Simulation summary

| Crystal | Space group | Theory | Result |
|---|---|---|---|
| WHfSi | No. 46 | r²SCAN | volume of the conventional unit cell (12 atoms) 194.6 Å³ |
| TiPdGe | Pnma | r²SCAN | volume of the conventional unit cell 185.6 Å³; number of atoms in the cell 12; volume per atom 15.47 Å³ |
| AlPd | No. 148 | r²SCAN | volume of the conventional unit cell (hexagonal axes, Z = 39) 1118 Å³ |
| Hg₂Na | No. 191 | GGA-PBEsol | volume of the conventional unit cell 70.40 Å³; number of atoms in the cell 3 |
| Al₄Au₈Ca₃Sr | No. 44 | GGA-PBEsol | volume of the conventional unit cell 668.4 Å³; number of formula units Z 2 |
| Sn₃Pd₂ | No. 194 | r²SCAN | volume of the conventional unit cell 215.0 Å³; number of formula units Z 2 |
| Zn2BiSbO6 | R-3 | GGA-PBEsol | volume of the conventional unit cell (hexagonal axes) 394.8 Å³; number of atoms in the cell 30 |
| TlHg₂AgTe₄ | No. 121 | r²SCAN | volume of the conventional unit cell 566.3 Å³; number of atoms in the cell 16; volume per atom 35.40 Å³ |
| CdCsSbP₂ | No. 12 | PET-MAD-S 1.6 (machine-learned potential) | volume of the conventional unit cell (Z = 4) 615.2 Å³ |
| CaO | Cmcm | MACE-MPA-0+D3(BJ) (machine-learned potential) | volume of the conventional unit cell 237.3 Å³; number of formula units Z 8; volume per atom 14.83 Å³ |
| VBiAs₂Br₂ | No. 25 | PBE+D3(BJ) | volume of the conventional unit cell 318.8 Å³; number of atoms in the cell 12 |
| elemental lithium | No. 229 | LDA | volume of the conventional unit cell 37.02 Å³; number of atoms in the cell 2 |
| aluminium antimonate | No. 109 | r2SCAN+rVV10 | volume of the conventional unit cell (24 atoms) 243.6 Å³ |
| copper germanium telluride | No. 44 | GGA-PBEsol | volume of the conventional unit cell (Z = 2) 314.8 Å³; volume per atom 26.23 Å³ |
| Bi₃InZr₅ | No. 193 | r2SCAN+rVV10 | volume of the conventional unit cell 411.3 Å³; number of formula units Z 2 |
| BiYAg₂Te₄ | No. 10 | PET-OMat-S (machine-learned potential) | volume of the conventional unit cell 237.8 Å³; number of formula units Z 1 |
| Cd₃S₂Se | No. 156 | LDA | volume of the conventional unit cell 148.7 Å³; number of formula units Z 1; volume per atom 24.78 Å³ |
| CuAg₃Co₃Rh | No. 115 | GGA-PBEsol | volume of the conventional unit cell (8 atoms) 106.6 Å³ |
| ordered InSb₀.₅As₀.₅ | No. 115 | LDA | volume of the conventional unit cell 122.5 Å³; number of atoms in the cell 4; volume per atom 30.64 Å³ |
| Al₃Zr₃N | No. 227 | r²SCAN | volume of the conventional unit cell 1844 Å³; number of formula units Z 16 |
| GaMg₂LaGe | No. 107 | r²SCAN | volume of the conventional unit cell 225.8 Å³; number of formula units Z 2 |
| bcc columbium | - | r²SCAN | volume of the conventional unit cell (2 atoms) 36.05 Å³; volume per atom 18.02 Å³ |
| NiCo₄Si₁₀ | No. 12 | r²SCAN | volume of the conventional unit cell (Z = 2) 376.8 Å³ |
| NiPtGe | No. 31 | r²SCAN | volume of the conventional unit cell (12 atoms) 169.6 Å³ |